1. Sr₂NF (strontium nitride fluoride), (11-20) film, slab thickness ca. 8 Å, Miller indices {110} referred to the underlying cubic lattice: DFT (PBEsol) ionization potential (IP) 2.4 eV
2. Co₃PtH (space group Pm3̄m): DFT (PBEsol) D_calc 12.82 g/cm3, total DOS at the Fermi energy 0.87 per eV per atom
3. InGaSe₂ (space group P3m1), sheet, 4L: PBE+D3(BJ) cleavage energy Ecl 0.3 J m-2
4. BaCo₂Ge₂ (space group I4/mmm): r2SCAN meta-GGA D_calc 6.79 g/cm3, total DOS at the Fermi energy 0.30 per eV per atom
5. hexagonal trilithium phosphide (space group P6₃/mmc): PET-OMAD-S (machine-learned potential) stiffness matrix element C44 23.70 GPa, Poisson's ratio (Voigt–Reuss–Hill average) 0.166, longitudinal sound velocity vl (polycrystalline) 7.542 km s⁻¹, shear sound speed (polycrystalline) 4.772 km s⁻¹, Debye temperature from elastic wave velocities 643.5 K
6. CdZnSb4 (space group F222): r2SCAN+rVV10 magnetic moment 0.0 μB/atom
7. Ni₄Be₄P (space group P6₃/mmc): r2SCAN meta-GGA D_calc 5.88 g/cm3, energy relative to the most stable decomposition products 132 meV atom⁻¹, atomization energy per atom 4.46 eV/atom, total DOS at the Fermi energy 0.33 per eV per atom
8. Li₃LaSb₂ (space group P3̄m1): r2SCAN meta-GGA D_calc 4.80 g/cm3, energy relative to the most stable decomposition products -29 meV atom⁻¹, atomization energy per atom 3.33 eV/atom